DFT results

* La3SnTe2 [Immm]: PBEsol+SOC plasma frequency 3.1 eV, rms Fermi velocity 0.55 ×10⁶ m/s, sum of the spin-up and spin-down DOS at the Fermi energy 0.40 per eV per atom, electron-phonon interaction constant λ<sub>el</sub>-ph 0.20, transport electron-phonon coupling constant 0.24, phonon energy at which the cumulative transport electron-phonon coupling reaches half its total 14 meV
* La<sub>2</sub>CF<sub>2</sub> [P-3m1, trigonal]: DFT (r2SCAN) effective mass of holes in the a–b plane 4.7 mₑ, hole mass parallel to the c-axis 11 mₑ
* Li₆CuB₄O₁₀ [P1̄, No. 2]: r2SCAN shifted to the HSE06 gap n(589 nm) at 21° from the a axis 1.51, RI at 589 nm (vibration direction 26° from b) 1.61, n(589 nm) at 15° from c 1.64
* Cd5S2Se2Te [C2/m]: PET-OMAD-S (machine-learned potential) enthalpy of formation -0.44 eV atom⁻¹
* ordered PtGe<sub>0.5</sub>Si<sub>0.5</sub> [Pmn2<sub>1</sub>, orthorhombic]: hybrid DFT (HSE06) (remark: doubtful: it includes the strain energy of another functional's geometry) enthalpy of formation -0.70 eV atom⁻¹
* Cu<sub>2</sub>ZnF<sub>6</sub> [Pnnm, orthorhombic]: DFT (r2SCAN) E<sub>hull</sub> 44 meV atom⁻¹, cohesive energy (E<sub>coh</sub>) 3.66 eV atom⁻¹, mass density 4.72 g/cm³
* HgPbZn3S3Te2 [Cm], on the lattice of CdHgZn3S3Te2: r2SCANh calculated lowest direct bandgap 1.732 eV
* In<sub>2</sub>GaP<sub>2</sub>As [Cm, monoclinic], Si<sub>P</sub> (site 2 of 4), sublattice concentration 1/12: PET-MAD-S 1.6 (machine-learned potential) substitution energy E<sub>sub</sub> 1.67 eV